Calculated properties

HSE06 + spin-orbit coupling predicts that holes in Sr3Ga2As4 (space group C2/c) has a Seebeck coefficient at 900 K and a carrier concentration of 1e+18 cm⁻³ of 522 μV K⁻¹, a Seebeck coefficient at 900 K and a carrier concentration of 1e+19 cm⁻³ of 327 μV K⁻¹, a Seebeck coefficient at 900 K and a carrier concentration of 1e+20 cm⁻³ of 156 μV K⁻¹ and a Seebeck coefficient at 900 K and a carrier concentration of 1e+21 cm⁻³ of 61 μV K⁻¹. AM05 predicts that In$_2$BNP$_2$ (space group Cm) (-1.5% uniaxial strain along [001]) has a density of states N(E) averaged over approximately E$_F$ ± 0.2 eV of 0.041 states/eV per atom. HSE06 + spin-orbit coupling gives holes in Ca$_2$PtO$_4$ (space group Cmmm) a Seebeck coefficient at room temperature and a carrier concentration of 1e+18 cm⁻³ of 625 μV K⁻¹, a Seebeck coefficient at room temperature and a carrier concentration of 1e+19 cm⁻³ of 428 μV K⁻¹, a Seebeck coefficient at room temperature and a carrier concentration of 1e+20 cm⁻³ of 237 μV K⁻¹ and a Seebeck coefficient at room temperature and a carrier concentration of 1e+21 cm⁻³ of 83 μV K⁻¹. r²SCAN predicts that PtSn$_2$ (space group Pnnm) has a worst-axis ρ$_{0λ}$ of 12.4 ×10⁻¹⁶ Ω m². HSE06 predicts that the (101) surface plane of Fe$_4$Rh$_5$Zn (space group P4/mmm) (11.6 Å film) has a work function Φ of 3.79 eV. r²SCAN predicts that Ni$_3$CoTe$_8$ (space group Pmma) has a heat of formation of -0.20 eV atom⁻¹. r²SCAN gives La$_2$IrSn (space group P2$_1$/m) a Bader partial charge averaged over La sites of 1.38 e, a Bader partial charge averaged over Ir sites of -1.79 e and a Bader partial charge averaged over Sn sites of -0.96 e. r²SCAN predicts that LuPtGe (space group Pnma) has a mean interband ε″ (800–2500 nm) of 20. HSE06 gives an In-on-Cd substitution in Ag$_2$CdSiSe$_3$S (space group Cm) a transition level ε(−1/+1) measured from the VBM of 1.34 eV and a transition level ε(−1/+1) measured down from the CBM of 0.18 eV. r²SCAN gives TmMg2 (space group P63/mmc) (remark: metallic, and in good metals electrons carry most of the heat) a K/μ of 1.70, a longitudinal wave velocity of 4.17 km s⁻¹, a S-wave velocity V$_S$ of 2.39 km s⁻¹, a Debye velocity of 2.66 km s⁻¹, a Debye temperature θ$_D$ of 270 K and an amorphous limit of the lattice thermal conductivity of 0.58 W/m-K. r²SCAN+rVV10 gives Nb$_3$Te(110) (Pm-3n) grown on Dy$_2$O$_3$(110) (Ia-3) (remark: this method failed a lab check: work of separation) a W$_{sep}$ of 2.21 J/m^2. PBEsol predicts that Ga$_3$BN$_3$P (space group Cm) has a volume of 11.7 Å^3/atom. r²SCAN+rVV10 gives a-Sb$_5$Se$_{72}$Te$_{23}$ (remark: a learned potential made the glass; its conductivities tend to be high) an amorphous limit of thermal conductivity (Cahill–Pohl) at room temperature of 0.24 W/m-K, a Cahill-Pohl lower limit to the thermal conductivity at high T of 0.24 W/m-K, a speed of sound (longitudinal) of 2.07 km s⁻¹ and a S-wave velocity of 1.12 km s⁻¹. r²SCAN+rVV10 predicts that Ba$_3$Fe$_3$Se$_7$ (space group P6$_3$mc) has a bulk modulus K of 30 GPa. EAM (force field) predicts that MgZr$_3$ (space group I4/mmm) (+1.5% biaxial strain in the (001) plane, other dimensions held) has a frequency of the lowest Γ-point optical mode (negative values denote imaginary frequencies) of 125.4 1/cm. r²SCAN predicts that Hf$_3$Pd$_3$Al$_2$ (space group P6$_3$/mcm) has a computed band gap E$_g$ of 0.00 eV.